First-principles data

Formula	Symmetry	Theory	Result
Sr4Ag3Al	Pmm2	r²SCAN	shear modulus 11.3 GPa; Young's modulus 30.0 GPa; Poisson ratio 0.32; density 4.51 g/cm³; hydrostatic bulk modulus 27.7 GPa; universal anisotropy index 1.6
LaPt4Zn	Cmmm	r²SCAN	shear modulus 56.7 GPa; Young's modulus 153 GPa; Poisson ratio 0.35; density 14.9 g/cm³; hydrostatic bulk modulus 168 GPa; universal anisotropy index 1.1
α-ThC2	C2/c	r²SCAN	shear modulus 52 GPa; Young's modulus 136 GPa
V3O5F	P2_1	r2SCAN+U	shear modulus 96.2 GPa; Young's modulus 248 GPa; Poisson ratio 0.29; density 4.54 g/cm³; hydrostatic bulk modulus 195 GPa; universal anisotropy index 0.69
Fe2Co3Ge	P-3m1	r²SCAN	shear modulus 108 GPa; Young's modulus 274 GPa; Poisson ratio 0.27; density 8.64 g/cm³; hydrostatic bulk modulus 200 GPa; universal anisotropy index 0.57
Sc4AgIn3	P4/mmm	r²SCAN	shear modulus 35.9 GPa; Young's modulus 92.9 GPa; Poisson ratio 0.29; density 6.03 g/cm³; hydrostatic bulk modulus 74.8 GPa; universal anisotropy index 1.9
CuGa2S4	P-42m	r²SCAN	shear modulus 25.4 GPa; Young's modulus 66.2 GPa; Poisson ratio 0.30; density 3.88 g/cm³; hydrostatic bulk modulus 55.5 GPa; universal anisotropy index 1.9
CoCu3	P-6m2	r²SCAN	shear modulus 60 GPa; Young's modulus 162 GPa